formula; symmetry; system; method; remark; result
anatase TiO2; I41/amd; interstitial Mg; DD-RSH-CAM; further charges may be stable; full width at half maximum of the emission band at 300 K for hole capture at charge +1 0.72 eV
Mg4NiO4(OH)2; P-3m1; (0001) surface; r2SCAN+U+rVV10; -; γ_surf 0.3 J/m2
Li2PbSiSeS3; Cm; -; r2SCAN shifted to the HSE06 gap; -; "index of refraction for b-polarized light (589 nm) 2.73; n (λ = 589 nm, E nearly ⊥ bc) 2.77; refractive index (589 nm, 10° from c) 2.92"
Cs4SiTe4; P-43n; -; r2SCAN+rVV10; -; "root-mean-square displacement of Cs along one axis at 298 K 0.186 Å; root-mean-square displacement of Si along one axis at 298 K 0.142 Å; root-mean-square displacement of Te along one axis at 298 K 0.172 Å"
Ca2Zn6Ge3; P-62m; -; DFT (r2SCAN); -; "resistivity at 300 K with current parallel to a 110 uOhm cm; ρ_c(300 K) 30 uOhm cm"
Ba2YHfO6; Fm-3m, cubic; -; DFT (r2SCAN); -; DOS(E_F) 0.53 per eV per atom
W3Te4; R-3; -; r2SCAN+rVV10; -; "plasma energy 1.11 eV; square root of the mean-square Fermi velocity 2.05 ×10⁵ m/s; ρλ 90.1 ×10⁻¹⁶ Ω m²; plasma frequency along the direction where it is lowest 0.84 eV; plasma frequency along the direction where it is highest 1.22 eV; ρλ product along the best axis 79.8 ×10⁻¹⁶ Ω m²"
V3Fe4Ga; R-3m, rhombohedral; -; r2SCAN + spin-orbit coupling; -; spin magnetisation 0.56 T
HfTiCu3; P4mm, tetragonal; -; DFT (r2SCAN); -; "density of electronic states g(E) within roughly 0.2 eV on either side of the Fermi level 0.350 states/eV per atom; spin polarisation in the vicinity of the Fermi level -7.81 %; maximum local spin moment 0.341 μB"
BiB2O4F; P32, trigonal; holes; r2SCAN + spin-orbit coupling; The holes are so heavy that they may hop rather than move in bands, which the calculation assumes; "thermoelectric power (TEP) at 300 K with doping of 1e+18 per cubic centimetre 775 μV K⁻¹; thermoelectric power (TEP) at 300 K with doping of 1e+19 per cubic centimetre 577 μV K⁻¹; thermoelectric power (TEP) at 300 K with doping of 1e+20 per cubic centimetre 380 μV K⁻¹; thermoelectric power (TEP) at 300 K with doping of 1e+21 per cubic centimetre 186 μV K⁻¹"
Zr2Si0.75Rh0.25; I4/mcm, tetragonal; chemically disordered alloy; DFT (r2SCAN); -; "E_mix 28.6 meV/atom; regular solution parameter Ω 0.457 eV per shared site; net spin magnetic moment per atom 0.00 Bohr magnetons per atom; calculated density 6.51 g/cm³; relative volume of mixing ΔV_mix/V_Vegard -0.2 %"
Sr2MgPd4P3; P-4m2, tetragonal; -; DFT (r2SCAN); -; "imaginary part of the dielectric constant due to interband transitions at 0.5 eV 54; imaginary part of the dielectric constant due to interband transitions at 0.75 eV 26; imaginary part of the dielectric constant due to interband transitions at 1 eV 23; imaginary part of the dielectric constant due to interband transitions at 1.25 eV 16; imaginary part of the dielectric constant due to interband transitions at 1.5 eV 15; imaginary part of the dielectric constant due to interband transitions at 2 eV 10"
Cu4BP; P4/mmm; -; DFT (PBEsol); -; "lowest zone-center optical phonon frequency (negative if imaginary) 112.5 cm⁻¹; phonon-limited basal-plane resistivity at 300 K 7.251 uOhm cm; c-axis ρ_e-ph at 300 K 9.887 uOhm cm; λ_e-ph 0.402; electron mean free path at 300 K 9.311 nm"
Ca3CdO4; Pmmm, orthorhombic; biaxial ε_∥ = -0.5%, (001) plane; r2SCAN+D3(BJ)-ATM; -; volume per atom 13 Å3/atom
KCr3O8; C2/m, monoclinic; -; r2SCAN + spin-orbit coupling; -; "MAE density 0.043 MJ/m³; magneto-crystalline anisotropy energy E_MCA 0.048 meV per magnetic atom"
paralstonite BaCa(CO3)2; -; interstitial Ca, at the defect's most favorable μ limit; r2SCAN with HSE06 band edges; further charges may be stable; "energy of formation for net charge +2 with the electron chemical potential at the VBM -3.68 eV; energy of formation for net charge +1 with the electron chemical potential at the VBM 0.62 eV; energy of formation for net charge 0 with the electron chemical potential at the VBM 3.75 eV"
Co2Se3S; C2/m, monoclinic; -; r2SCAN+rVV10; -; "Co-3d N(E_F) per eV per Co atom 0.71; Se-4p N(E_F) per eV per Se atom 0.48; S-3p N(E_F) per eV per S atom 0.48"
Bi12SnO20; I23, cubic; -; DFT (r2SCAN); -; "per-atom electron population of the occupied Sn(5p) states 1.0; occupied Sn 5p band centre relative to the VBM -3.45 eV; per-atom electron population of the occupied O(2p) states 5.0; occupied O 2p band centre relative to the VBM -2.32 eV"
Zr3Pd12In; P4/mmm, tetragonal; -; DFT (r2SCAN); -; "reflectivity at 450 nm 66 %; reflectivity at 550 nm 64 %; reflectivity at 633 nm 61 %; reflectivity at 650 nm 60 %"
BiNiO(AsO4); P-1; at 300 K; r2SCAN+U; -; "frequency below which phonons contribute 50% of κ_L 41 cm⁻¹; frequency below which phonons contribute 90% of κ_L 141 cm⁻¹"
TlRe3Se4Cl2; P-1; Cl vacancy, site 2i at 0.08 0.92 0.24; r2SCAN+rVV10 with HSE06 band edges; -; "(+/0) charge transition level above the VBM 1.19 eV; (+/0) charge transition level below the CBM 1.00 eV"
Mg6SeS5; C2/m, monoclinic; missing S atom, 4g site at (0, 0.33, 0), under growth conditions most favorable to the defect; r2SCAN with HSE06 band edges; further charges may be stable; formation energy with the Fermi level at midgap 0.18 eV
Rb2Zn2AsP; P-6m2, hexagonal; substitutional Al impurity at the Zn site, 1f (2/3, 1/3, z) with z = 0.5; r2SCAN+rVV10 with HSE06 band edges; -; "0–0 transition energy for hole capture starting from charge state 0 0.93 eV; relaxation energy E_rel (hole capture, initial charge 0) 0.44 eV; average vibrational quantum for hole capture by a center of charge 0 25 meV; lower bound on the electron–phonon coupling strength (Huang–Rhys S) for hole capture at defect charge 0 17.1; classical hole capture barrier from the configuration coordinate diagram (initial charge 0) 0.14 eV; peak photon energy emitted if hole capture by the 0 charge state is radiative 0.49 eV"
CaRh3Si2; Imma, orthorhombic; -; DFT (r2SCAN); -; "C11 339 GPa; C12 106 GPa; C13 120 GPa; C22 273 GPa; C23 83.9 GPa; C33 273 GPa"